r2SCAN+D3(BJ)-ATM gives tetragonal Rb2Cs2OIBr [I4mm] a volume of the unit cell (Z = 2) of 566.2 Å³.
MACE-MPA-0 (machine-learned potential) predicts that tetragonal ZrHf2GeO8 [P-42m] has a volume of the unit cell of 131.5 Å³, a number of formula units Z of 1 and a volume per atom of 10.96 Å³.
LDA gives orthorhombic indium [Cmcm] a volume of the unit cell (4 atoms) of 100.6 Å³ and a volume per atom of 25.15 Å³.
r2SCAN+U+rVV10 predicts that orthorhombic FeOCl·2H2O [Pmmn] has a volume of the unit cell (Z = 2) of 183.1 Å³.